{"compound": "C14H10N2", "space_group": "P21/c", "method": "r2SCAN+D3(BJ)", "unit-cell volume (52 atoms) [Å³]": 465.6, "volume per atom [Å³]": 8.955}
{"compound": "GaNi₂EuSi", "space_group": "No. 107", "method": "PET-OMat-S (machine-learned potential)", "unit-cell volume (10 atoms) [Å³]": 165.7}